Q: What does r2SCAN give for KNa$_{2}$Zn$_{3}$Sb$_{3}$ [P-6m2]?
A: The cell volume V (Z = 1) is 249.0 Å³ and the volume per atom is 27.67 Å³.

Q: What does MS2 give for GaBAs$_{2}$ [P-4m2]?
A: The cell volume V (4 atoms) is 71.79 Å³.

Task: estimate the r2SCAN result for GdMgOsB6 [P2/m].
Answer: cell volume V (Z = 2) 184.0 Å³

Q: What does SevenNet-0 (machine-learned potential) give for MnFe$_{3}$Ni$_{12}$ [P4/mmm]?
A: The cell volume V (Z = 1) is 177.6 Å³.